Computed values

According to r2SCAN, Ti<sub>2</sub>CoAl<sub>3</sub> intermetallic (space group P6<sub>3</sub>/mmc, no. 194) has a total magnetic moment of 2.74 μB per formula unit.
At the r2SCAN level, antiperovskite Mn<sub>3</sub>ZnN shows a total magnetic moment of 0.00 μB per formula unit.
According to r2SCAN, TaWCN (space group Cm, no. 8) has a total magnetic moment of 0.00 μB per formula unit.
According to r2SCAN, the lanthanum palladium oxide LaPd<sub>2</sub>O<sub>4</sub> (space group I4<sub>1</sub>/a, no. 88) (remark: the magnetic order is undecided) has a total magnetic moment of 0.46 μB per formula unit.
According to r2SCAN, Cd<sub>2</sub>GeO<sub>4</sub> (space group Fddd, no. 70) has a total magnetic moment of 0.00 μB per formula unit.
At the r2SCAN level, LiBa2NpO6 (space group Fm-3m) shows a total magnetic moment of 0.00 μB per formula unit.
According to r2SCAN+U+rVV10, KAgMnBr6 (space group P312) has a total magnetic moment of 0.00 μB per formula unit.
According to mBJ, the cesium sodium iron fluoride Cs<sub>2</sub>NaFeF<sub>6</sub> (space group Fm-3m, no. 225) (remark: other calculations of this phase find no net moment) has a total magnetic moment of 5.0 μB per formula unit.